First-principles data

r²SCAN run on In2Ge2O7 in Fd-3m, #227 finished: volume of the conventional unit cell (Z = 8) = 923.1 Å³